Computed values

According to DFT (r2SCAN), tetragonal Ga3Pd4SnY2 in #115 has a hull distance of 47 meV atom⁻¹, a cohesion energy of 4.45 eV per atom, a total DOS at the Fermi energy of 0.52 per eV per atom, a γ_band of 12.3 mJ/(mol K²), a ρ_calc of 8.15 g/cm³ and an energy of formation including the spin-orbit interaction of -0.809 eV per atom.

According to r2SCAN+rVV10, monoclinic AlTe5Y6 in #12 has a hull distance of 0.0 meV atom⁻¹, a cohesion energy of 4.94 eV per atom, a total DOS at the Fermi energy of 0.43 per eV per atom, a γ_band of 12.2 mJ/(mol K²), a ρ_calc of 5.73 g/cm³ and an energy of formation including the spin-orbit interaction of -1.406 eV per atom.

According to DFT (r2SCAN), PbBi2O6 in P42/mnm has a hull distance of 61 meV atom⁻¹, a cohesion energy of 3.71 eV per atom, a total DOS at the Fermi energy of 0.30 per eV per atom, a γ_band of 6.30 mJ/(mol K²), a ρ_calc of 8.92 g/cm³ and an energy of formation including the spin-orbit interaction of -0.857 eV per atom.

According to r2SCAN+rVV10, Cs2PuBr4 in I4/mmm has a hull distance of 40 meV atom⁻¹, a cohesion energy of 3.52 eV per atom, a total DOS at the Fermi energy of 0.07 per eV per atom, a γ_band of 1.19 mJ/(mol K²), a ρ_calc of 4.57 g/cm³ and an energy of formation including the spin-orbit interaction of -1.868 eV per atom.

According to DFT (r2SCAN), hexagonal Al3Cu2Hf3Pd in #189 has a hull distance of 0.0 meV atom⁻¹, a cohesion energy of 5.22 eV per atom, a total DOS at the Fermi energy of 0.36 per eV per atom, a γ_band of 7.74 mJ/(mol K²), a ρ_calc of 9.52 g/cm³ and an energy of formation including the spin-orbit interaction of -0.578 eV per atom.

At the DFT (r2SCAN) level, tetragonal AlGaSr in #129 shows a hull distance of 0.0 meV atom⁻¹, a cohesion energy of 3.20 eV per atom, a total DOS at the Fermi energy of 0.19 per eV per atom, a γ_band of 1.35 mJ/(mol K²) and a ρ_calc of 4.11 g/cm³.

According to r2SCAN+rVV10, Y5Si2Bi2 in Cmce has a hull distance of 0.0 meV atom⁻¹, a cohesion energy of 5.02 eV per atom, a total DOS at the Fermi energy of 0.59 per eV per atom, a γ_band of 12.51 mJ/(mol K²), a ρ_calc of 6.37 g/cm³ and an energy of formation including the spin-orbit interaction of -0.963 eV per atom.

According to DFT (r2SCAN), orthorhombic Mn2NPt in #59 has a hull distance of 110 meV atom⁻¹, a cohesion energy of 4.80 eV per atom, a total DOS at the Fermi energy of 0.30 per eV per atom, a γ_band of 2.80 mJ/(mol K²), a ρ_calc of 10.92 g/cm³ and an energy of formation including the spin-orbit interaction of -0.551 eV per atom.

According to DFT (r2SCAN), tetragonal Ga3Pr5 in #140 has a hull distance of 19 meV atom⁻¹, a total DOS at the Fermi energy of 0.74 per eV per atom, a γ_band of 14.00 mJ/(mol K²), a ρ_calc of 6.66 g/cm³ and a total magnetization excluding 4f moments of 0.50 μB per formula unit.

At the DFT (r2SCAN) level, Sr3Sn4Sb in I4/mcm shows a hull distance of 14 meV atom⁻¹, a cohesion energy of 3.36 eV per atom, a total DOS at the Fermi energy of 0.54 per eV per atom, a γ_band of 10.24 mJ/(mol K²), a ρ_calc of 5.54 g/cm³ and an energy of formation including the spin-orbit interaction of -0.741 eV per atom.

According to DFT (r2SCAN), orthorhombic CoPd2Ta in #38 has a hull distance of 108 meV atom⁻¹, a cohesion energy of 5.47 eV per atom, a total DOS at the Fermi energy of 0.51 per eV per atom, a γ_band of 4.76 mJ/(mol K²), a ρ_calc of 13.13 g/cm³ and an energy of formation including the spin-orbit interaction of -0.250 eV per atom.

At the DFT (r2SCAN) level, orthorhombic AgBa2Zn in #38 shows a hull distance of 20 meV atom⁻¹, a cohesion energy of 2.31 eV per atom, a total DOS at the Fermi energy of 0.82 per eV per atom, a γ_band of 7.76 mJ/(mol K²) and a ρ_calc of 5.16 g/cm³.

At the DFT (r2SCAN) level, monoclinic P2PdSr2 in #12 shows a hull distance of 44 meV atom⁻¹, a cohesion energy of 4.02 eV per atom, a total DOS at the Fermi energy of 0.36 per eV per atom, a γ_band of 4.25 mJ/(mol K²) and a ρ_calc of 4.79 g/cm³.

According to DFT (r2SCAN), Ti4Ta4Mo3 in C2/m has a hull distance of 56 meV atom⁻¹, a cohesion energy of 6.19 eV per atom, a total DOS at the Fermi energy of 0.97 per eV per atom, a γ_band of 25.3 mJ/(mol K²), a ρ_calc of 10.75 g/cm³ and an energy of formation including the spin-orbit interaction of -0.064 eV per atom.

According to DFT (r2SCAN), rhombohedral Al2Ba3Ni7 in #166 has a hull distance of 221 meV atom⁻¹, a cohesion energy of 3.89 eV per atom, a total DOS at the Fermi energy of 0.57 per eV per atom, a γ_band of 16.2 mJ/(mol K²) and a ρ_calc of 6.47 g/cm³.

According to r2SCAN+rVV10, rhombohedral Ce3Cs3Se8Sn in #166 has a hull distance of 51 meV atom⁻¹, a cohesion energy of 4.37 eV per atom, a total DOS at the Fermi energy of 0.91 per eV per atom, a γ_band of 32.2 mJ/(mol K²), a ρ_calc of 4.88 g/cm³ and an energy of formation including the spin-orbit interaction of -1.671 eV per atom.